1. LN-type ZnTiO3: r2SCANh magnetic moment 0.00 μB/formula unit